First-principles data

BaSr2CaSb2O (I4mm) was studied in r2SCAN+rVV10, where its vib. entropy (50 K) equals 42.0 J/(mol K), its vib. entropy (100 K) equals 112.7 J/(mol K), its vib. entropy (200 K) equals 212.8 J/(mol K), its vib. entropy (298 K) equals 277.9 J/(mol K), its vib. entropy (600 K) equals 396.2 J/(mol K) and its vib. entropy (1000 K) equals 485.1 J/(mol K).

Co3AgAl4 (P3m1) (on the lattice of Co3CuAl4) was studied in PBEsol+DMFT, where its electronic specific heat coefficient equals 45.896 mJ/(mol K²).